| crystal | symmetry | method | result |
|---|---|---|---|
| KNaGa2Br8 | R-3 | r2SCAN+rVV10 | electron occupation of the 3p subshell per potassium atom 6.0; barycentre of the filled part of the K 3p band referenced to the valence band edge E_v -12.27 eV; electron occupation of the 4s subshell per gallium atom 0.9; barycentre of the filled part of the Ga 4s band referenced to the valence band edge E_v -6.89 eV; electron occupation of the 4p subshell per gallium atom 1.6; electron occupation of the 4p subshell per bromine atom 5.4 |
| SrCaVF6 | P-31c, #163 | r2SCAN+U | electron occupation of the 3d subshell per vanadium atom 3.4; barycentre of the filled part of the V 3d band referenced to the valence band edge E_v -0.78 eV; electron occupation of the 2p subshell per fluorine atom 5.8; barycentre of the filled part of the F 2p band referenced to the valence band edge E_v -6.04 eV |
| Li2Ag2Al | C2/m, #12 | r²SCAN | electron occupation of the 4d subshell per silver atom 9.8; Ag 4d-band center vs. E_F (occupied states) -5.24 eV; electron occupation of the 3p subshell per aluminum atom 2.9; Al 3p-band center vs. E_F (occupied states) -2.46 eV |
| TlBaTaS4 | P21/m, #11 | r2SCAN+rVV10 | electron occupation of the 6s subshell per thallium atom 2.0; barycentre of the filled part of the Tl 6s band referenced to the valence band edge E_v -3.53 eV; electron occupation of the 6p subshell per thallium atom 0.8; electron occupation of the 5p subshell per barium atom 6.0; barycentre of the filled part of the Ba 5p band referenced to the valence band edge E_v -11.77 eV; electron occupation of the 5d subshell per tantalum atom 3.7 |
| YHfSi | P4/nmm, #129 | r²SCAN | electron occupation of the 4d subshell per yttrium atom 2.0; Y 4d-band center vs. E_F (occupied states) -1.75 eV; electron occupation of the 5d subshell per hafnium atom 3.1; Hf 5d-band center vs. E_F (occupied states) -1.67 eV; electron occupation of the 3p subshell per silicon atom 3.2; Si 3p-band center vs. E_F (occupied states) -2.35 eV |
| scheelite LiErF4 | - | r²SCAN | electron occupation of the 5d subshell per erbium atom 1.0; barycentre of the filled part of the Er 5d band referenced to the valence band edge E_v -2.14 eV; electron occupation of the 2p subshell per fluorine atom 5.6; barycentre of the filled part of the F 2p band referenced to the valence band edge E_v -1.23 eV |
| BaNi5Ge3 | Cmcm | r²SCAN | electron occupation of the 4p subshell per germanium atom 3.3; Ge 4p-band center vs. E_F (occupied states) -3.54 eV |
| RbTlHg2Se4 | I222, #23 | r2SCAN+rVV10 | electron occupation of the 4p subshell per rubidium atom 6.0; barycentre of the filled part of the Rb 4p band referenced to the valence band edge E_v -9.69 eV; electron occupation of the 6s subshell per thallium atom 1.2; barycentre of the filled part of the Tl 6s band referenced to the valence band edge E_v -5.82 eV; electron occupation of the 6p subshell per thallium atom 1.6; electron occupation of the 5d subshell per mercury atom 9.9 |